At the DFT-r2SCAN level, F₄InLi (Pbcn, No. 60) (calculated at 300 K) shows an ω at 50% κph accumulation of 62 cm^-1 and an ω at 90% κph accumulation of 182 cm^-1.
According to DFT-r2SCAN, Ni₃ScSi₂ (P6/mmm, No. 191) has an ε1 at 633 nm of 1.0 and an absorptive part ε2 of the complex permittivity for 633 nm light of 13.
According to DFT-r2SCAN, BaZnSiO4 (Cm) has a convex hull distance ΔE_hull of 83 meV atom⁻¹, a cohesive energy of 5.51 eV atom⁻¹ and a density of 4.47 g/cm^3.
At the r2SCAN+rVV10 level, a (011)-oriented Ag₂Se₄SiSr surface (I222, No. 23) (terminated by half a plane of Sr over Se) shows a γ_surf of 0.53 J m-2.
According to OFR2, Pb substituting for Si (site 8 of 10) in SnGeSi10 (Pmm2) (1 in 20) (remark: doubtful: it includes the strain energy of another functional's geometry) has a ΔE_sub of 1.07 eV.
At the vdW-DF2 level, Sn3Ge12Si (R3m) (remark: doubtful: it includes the strain energy of another functional's geometry) shows a ΔHf of 0.15 eV atom⁻¹.
At the DFT-r2SCAN level, BCuSSe (Cc, No. 9) shows an average static dielectric constant of 9.6, a mean energy ⟨ħω⟩ of the polar phonon modes of 56 meV and an average phonon energy of 37 meV.
According to DFT-HSE06, MgH2 (Pnma) has a calculated VBM–CBM gap of 2.78 eV.